Simulation summary

When tetragonal Ra2SrTeF4 (P4/mmm) is calculated with r2SCANh, the conventional cell volume is 192.1 Å³, the number of formula units Z is 1 and the volume per atom is 24.01 Å³.
When VBr3 (R-3) is calculated with rev-vdW-DF2, the unit cell volume (hexagonal axes) is 631.6 Å³ and the number of atoms in the cell is 24.
We ran r²SCAN on Nd4N2S3 (C2/m) and found that its cell volume V is 430.7 Å³ and its number of atoms in the cell is 18.
We ran PBEsol on orthorhombic LaNiAl2 (Cmmm) and found that its unit cell volume (16 atoms) is 317.1 Å³.
We ran PET-OMat (a learned potential that was trained on PBE), at its own relaxed structure and not DFT's on HoB2 (P6/mmm) and found that its unit cell volume is 35.76 Å³ and its number of formula units Z is 1.
When tetragonal ordered CdS0.4Te0.6 (I-4m2) is calculated with r²SCAN, the unit cell volume is 619.0 Å³, the number of atoms in the cell is 20 and the volume per atom is 30.95 Å³.
We ran WC on orthorhombic Li2Sr2AsP (Pmc21) and found that its unit cell volume is 264.1 Å³ and its number of formula units Z is 2.
When triclinic MgTaZnSn (P-1) is calculated with PET-MAD-S 1.6 (machine-learned potential), the volume of the unit cell is 72.69 Å³ and the number of formula units Z is 1.
We ran r²SCAN on cubic YSc6Se8 (Fm-3m) and found that its unit cell volume (60 atoms) is 1309 Å³.
We ran r²SCAN on MnGa5 (I4/mcm) and found that its unit-cell volume is 404.9 Å³ and its number of atoms in the cell is 24.
We ran r2SCAN+rVV10 on orthorhombic Na2GdCl5 (Pnma) and found that its conventional cell volume (32 atoms) is 737.0 Å³.
When YIr2P2 (P4/nmm) is calculated with SevenNet-l3i5 (machine-learned potential), the cell volume V is 163.0 Å³, the number of formula units Z is 2 and the volume per atom is 16.30 Å³.
When monoclinic Mg2Cd2Zn2Te5Se (Pm) is calculated with PET-OMat-S (machine-learned potential), the volume of the conventional unit cell is 385.9 Å³, the number of formula units Z is 1 and the volume per atom is 32.16 Å³.
We ran r²SCAN on tetragonal Ba2MnIrSi2 (P-4m2) and found that its conventional cell volume is 169.1 Å³ and its number of formula units Z is 1.
When trigonal ordered Si1.5Sn0.5C (P3m1) is calculated with r²SCAN, the unit cell volume (12 atoms) is 183.1 Å³.
We ran r2SCAN+rVV10 on trigonal SrHgTc2O8 (P-3m1) and found that its unit cell volume is 259.0 Å³, its number of atoms in the cell is 12 and its volume per atom is 21.58 Å³.
When rhombohedral In7AlAs8 (R3m) is calculated with r2SCAN+rVV10, the volume of the unit cell (hexagonal axes) is 1316 Å³ and the number of formula units Z is 3.
We ran r2SCAN-L on tetragonal LuCoIrGe2 (I-4m2) and found that its volume of the conventional unit cell (10 atoms) is 164.3 Å³.
We ran r2SCAN+rVV10 on monoclinic K2Ce2VS6 (C2/m) and found that its unit cell volume (22 atoms) is 583.7 Å³.
When orthorhombic Cs2CdSnBr5Cl (Amm2) is calculated with PBEsol, the cell volume V is 697.7 Å³, the number of formula units Z is 2 and the volume per atom is 34.89 Å³.
When orthorhombic ordered InTe0.5S0.5 (Ima2) is calculated with LDA, the unit-cell volume is 435.1 Å³ and the number of atoms in the cell is 16.
When orthorhombic YSeS (Immm) is calculated with r²SCAN, the unit cell volume (Z = 4) is 287.6 Å³ and the volume per atom is 23.97 Å³.
When trigonal ordered Sc0.5Al0.5N (P3m1) is calculated with PET-OMAD-S (machine-learned potential), the unit cell volume is 49.02 Å³ and the number of atoms in the cell is 4.
When rhombohedral Sn3Si5 (R3m) is calculated with GFN1-xTB (tight binding), the unit-cell volume (hexagonal axes) is 605.5 Å³ and the number of formula units Z is 3.
We ran PBEsol on rhombohedral Mg2YSbO6 (R3) and found that its volume of the unit cell (hexagonal axes) is 350.2 Å³ and its number of atoms in the cell is 30.
When ZrWMoN2 (Cc) is calculated with PBEsol, the cell volume (20 atoms) is 240.0 Å³ and the volume per atom is 12.00 Å³.
When hexagonal NbNiCuAl (P-6m2) is calculated with optB88-vdW, the unit cell volume is 112.3 Å³, the number of atoms in the cell is 8 and the volume per atom is 14.04 Å³.
When cubic ordered Ba0.5Sr0.5Hf0.5Ti0.5O3 (F-43m) is calculated with PBEsol, the volume of the unit cell (40 atoms) is 527.3 Å³.
We ran HSE06+D3 on monoclinic Cd5InSb2As3 (Cc) and found that its conventional cell volume (Z = 4) is 1092 Å³ and its volume per atom is 24.82 Å³.
When tetragonal Mn3Ag2 (I4/mmm) is calculated with PBEsol (remark: doubtful), the cell volume is 136.9 Å³ and the number of formula units Z is 2.
When trigonal HfTiWN3 (P3m1) is calculated with PBE, the unit cell volume (Z = 1) is 63.01 Å³.
We ran r²SCAN on HfVCu2Ge4 (P4mm) and found that its unit cell volume (8 atoms) is 120.2 Å³ and its volume per atom is 15.03 Å³.